Crystal; Space group; Case; Functional; Remark; Result; experiment
BaScP; #129; -; r²SCAN; -; DOS near EF (about ±0.4 eV) 0.863 states/eV per atom; -
Cs2RuTe3O12; #166; -; r²SCAN; -; energy separation to the next valence band of the same spin 0.55 eV; -
La4Ni2Ag; #63; -; r²SCAN; -; formation energy from the elements -0.18 eV atom⁻¹; -
Zr2Ru3PtSi2Ge; #38; -; BEEF-vdW; doubtful: the average over energy may be far from the value at the Fermi level itself, and can even change the other way; DOS near EF (about ±0.2 eV) 0.638 states/eV per atom; -
KTaO3/AgTa0.25Sb0.75O3 on KTaO3(001); -; -; a dielectric-dependent hybrid+SOC; -; "valence-band edge of KTaO3 above that of AgTa0.25Sb0.75O3 -0.752 eV; calculated Eg(KTaO3) 3.775 eV; calculated Eg(AgTa0.25Sb0.75O3) 1.882 eV"; -
Ni2Au3CuSn6; P-31m; (11-20) surface, 3.6 Å film; r²SCAN; -; DOS near EF (about ±0.2 eV) 0.621 states/eV per atom; -
Zr4PdGa; #97; -; r²SCAN; -; incompressibility 120 GPa; -
Ta3AlC2; #194; electrons; r2SCAN+SOC; The undoped crystal's own electrons and holes change the coefficient by 10 μV/K or more up to 10²⁰ per cm³ at 300 K, up to 10²¹ at 600 K and up to 10²¹ at 900 K, and the second set's often at heavier doping and lower temperature too. Those values hang on the overlap, and on giving electrons and holes the same relaxation time. r2SCAN can close a real gap. HSE06 gives these bands no gap; "thermopower at 600 K for a doping level of 1e+18 cm⁻³ -15 μV/K; thermopower at 600 K for a doping level of 1e+19 cm⁻³ -16 μV/K; thermopower at 600 K for a doping level of 1e+20 cm⁻³ -30 μV/K; thermopower at 600 K for a doping level of 1e+21 cm⁻³ -66 μV/K"; -
CaScInCl6; #163; -; r2SCAN+rVV10; -; "effective mass of electrons in the (001) plane 3.7 m_0; electron effective mass along c 2.4 m_0"; -
CeTa4O12; #139; -; r²SCAN; -; "E_above_hull 49 meV per atom; atomization energy per atom 7.26 eV atom⁻¹; density 7.53 g cm⁻³; formation energy with SOC -3.149 eV atom⁻¹"; -
AgBiSb2Te4; #47; -; r2SCAN+D3(BJ); -; volume 29.8 A^3/atom; -
GaAlTe2; #187; -; r2SCAN and r2SCAN+rVV10; -; "refractive index for light polarized perpendicular to the c axis 2.916; refractive index for light polarized along the c axis 2.524"; -
LaMgAu4Ga2; #166; -; r²SCAN; -; "mean Bader charge on lanthanum atoms 1.70 e; mean Bader charge on magnesium atoms 1.63 e; mean Bader charge on gold atoms -1.04 e; mean Bader charge on gallium atoms 0.42 e"; -
NiCl2(0001) (R-3m) on a Zr2N2S(0001) (P63/mmc) substrate; -; -; r2SCAN+rVV10; -; "work of separation (WoS) 0.424 J/m2; minimum atom–atom distance between film and substrate 3.12 Å; dipole-induced potential shift at the interface -0.215 eV"; -
film of RhTe2 on SiGe(100); -; -; r2SCAN with HSE06 band edges; this method failed its lab check; "Schottky barrier Φn 0.72 eV; Schottky barrier Φp 0.32 eV"; -
SrCeAg2F8; #47; -; r²SCAN; -; "electron density-of-states effective mass 21 m_0; NC (300 K) 2.4e+21 cm^-3; spacing of the two lowest CBs 0.05 eV; mh 14 m_0; valence-band density-of-states effective mass 18 m_0; hole effective density of states (Nv) at 300 K 1.9e+21 cm^-3"; -
Y2ReO5; #87; -; r2SCAN+SOC; -; "spin splitting ΔEVB 0.00 meV; VB spin-splitting coefficient α 0.00 eV Å; conduction band spin-splitting energy 0.00 meV; spin-splitting strength α in the conduction band 0.00 eV Å"; -
La2SiAt2; #164; -; r2SCAN+rVV10; -; formation energy from the elements -1.23 eV atom⁻¹; -
HgF2 (mercury difluoride); #225; -; MS2; -; formation energy from the elements -1.35 eV atom⁻¹; formation enthalpy -400 kJ/mol (298 K)
C18H16N2O4; P-1; -; r2SCAN+rVV10 shifted to the HSE06 gap; -; "calculated absorption onset relative to the band gap 0.11 eV; photon energy at which the direct absorption coefficient reaches 10 μm⁻¹ 3.53 eV; 589 nm absorption coefficient due to k-conserving transitions 0.00 per μm; ideal PCE at 0.5 μm absorber thickness (direct transitions only) 1.2 %"; -
Sn3GeS4; #6; at 300 K; r2SCAN+rVV10; -; "lattice thermal conductivity κL in the a direction 1.6 W/m·K; LTC along the b-axis 4.1 W/m·K; lattice thermal conductivity along the c axis 1.1 W/m·K"; -
Sn2SF2; #12; -; r2SCAN+rVV10; -; "E_above_hull 51 meV per atom; atomization energy per atom 3.98 eV atom⁻¹; density 5.07 g cm⁻³; formation energy with SOC -1.614 eV atom⁻¹"; -
BaVTe3; Cmc21; -; r2SCAN+rVV10; -; "Ba 5d partial density of states at the Fermi level per eV per Ba atom 0.075; V 3d partial density of states at the Fermi level per eV per V atom 0.51; Te 5s partial density of states at the Fermi level per eV per Te atom 0.006; Te 5p partial density of states at the Fermi level per eV per Te atom 0.30"; -
ScRh2Sb (213); #139; -; r²SCAN; -; surface energy γ 1.30 J/m2; -